DFT results

When hexagonal Ba₂CuZn (P6₃/mmc) is calculated with r²SCAN+rVV10, the overall nucleus-to-nucleus thickness of the 2D sheet is 4.11 Å, the layer strain upon isolation from the bulk is 0.4 %, the bulk interlayer spacing is 8.40 Å and the shortest distance between atoms in adjacent layers is 4.93 Å. When monoclinic Ti₂MoTe₆ (C2/m) is calculated with r²SCAN+rVV10, the overall nucleus-to-nucleus thickness of the 2D sheet is 3.56 Å, the layer strain upon isolation from the bulk is 0.0 %, the bulk interlayer spacing is 6.99 Å and the shortest distance between atoms in adjacent layers is 4.04 Å.